r2SCAN-L run on ordered TaW0.25Mo0.75 (Fmmm, orthorhombic) (remark: doubtful: it includes the strain energy of another functional's geometry) finished: ΔE vs. Pmmm order = 0.562 meV/atom